First-principles data

r²SCAN predicts that amorphous Co$_{55}$B$_{22}$Zr$_{18}$Sc$_{5}$ (remark: a learned potential made the glass) has a S$_{vib}$ at T = 300 K of 3.18 k_B per atom and a zero-point energy of 47.1 meV per atom. r²SCAN predicts that PtIrNb$_{6}$ [Pm$\bar{3}$] has a formation energy relative to the convex hull of 0.0 meV per atom, a cohesive energy E$_{c}$ of 6.90 eV/atom, a D(E$_{F}$) of 0.88 per eV per atom, a bare Sommerfeld coefficient of 16.56 mJ/(mol K²), a density ρ of 11.42 g/cm³ and a formation energy per atom including spin-orbit coupling of -0.486 eV/atom. r²SCAN predicts that YScS3 [Pnma] has a vibrational entropy at 50 K of 10.0 J/(mol K), a vibrational entropy at 100 K of 39.0 J/(mol K), a vibrational entropy at 200 K of 98.0 J/(mol K), a vibrational entropy at 298 K of 141.0 J/(mol K), a vibrational entropy at 600 K of 224.0 J/(mol K) and a vibrational entropy at 1000 K of 286.5 J/(mol K). r2SCAN+DMFT at 600 K with a fixed double counting predicts that Ca2Ni5Cu12 [R-3m] has a magnetic-ion character at the poorer band edge in DMFT, set to 0 if gapless or if a wide band determines the gap of 0.00 % and an electronic heat capacity coefficient by DMFT of 23.4 mJ/(mol K²). r2SCAN+rVV10 gives TlHoSe2 [R-3m] a vibrational entropy at 50 K of 38.4 J/(mol K), a vibrational entropy at 100 K of 85.6 J/(mol K), a vibrational entropy at 200 K of 147.6 J/(mol K), a vibrational entropy at 298 K of 186.0 J/(mol K), a vibrational entropy at 600 K of 254.8 J/(mol K) and a vibrational entropy at 1000 K of 305.6 J/(mol K). r²SCAN predicts that ZnCo$_{6}$Fe [P$\bar{6}$m2] has a formation energy relative to the convex hull of 138 meV per atom, a cohesive energy E$_{c}$ of 4.24 eV/atom, a D(E$_{F}$) of 0.87 per eV per atom, a bare Sommerfeld coefficient of 16.32 mJ/(mol K²) and a density ρ of 8.86 g/cm³. r²SCAN predicts that YNi2AsN [Cmcm] has a formation energy relative to the convex hull of 50 meV per atom, a cohesive energy E$_{c}$ of 5.10 eV/atom, a D(E$_{F}$) of 0.59 per eV per atom, a bare Sommerfeld coefficient of 6.95 mJ/(mol K²) and a density ρ of 7.29 g/cm³. r²SCAN gives Ga-doped AgAl (Ga on 5/10 Al sites) a volumetric change from elements to compound of -3.80 %, an enthalpy of formation of 0.00428 eV/atom and a decomposition energy (compound minus competing phases) of 0.021 eV/atom. PBEsol+DMFT predicts that Al$_{5}$Mn [P$\bar{6}$2m] ((0001) plane strained biaxially by +0.5%) has a Sommerfeld constant of 6.654 mJ/(mol K²). r²SCAN predicts that Ag3PO4 [C2/c] has a vibrational entropy at 50 K of 40.0 J/(mol K), a vibrational entropy at 100 K of 92.8 J/(mol K), a vibrational entropy at 200 K of 170.4 J/(mol K), a vibrational entropy at 298 K of 226.4 J/(mol K), a vibrational entropy at 600 K of 344.8 J/(mol K) and a vibrational entropy at 1000 K of 440.8 J/(mol K). In the lab, Ag3PO4 (cubic, P-43n) shows a standard entropy of 258 J/(mol K) (298 K). r²SCAN predicts that Zn$_{2}$AuBa$_{4}$ [Cmcm] has a formation energy relative to the convex hull of 54 meV per atom, a cohesive energy E$_{c}$ of 2.37 eV/atom, a D(E$_{F}$) of 0.89 per eV per atom, a bare Sommerfeld coefficient of 14.63 mJ/(mol K²), a density ρ of 4.85 g/cm³ and a formation energy per atom including spin-orbit coupling of -0.294 eV/atom. PBEsol+DMFT predicts that Ti$_{3}$Y$_{5}$N$_{8}$ [R$\bar{3}$m] (C2/m ordering, 50% unlike pairs) has a Sommerfeld constant of 13.62 mJ/(mol K²).